tetragonal Al1 Pt9 Sn2 [P4/mmm, #123] by DFT (PBEsol) => unit-cell volume 186.7 Å³, number of atoms in the cell 12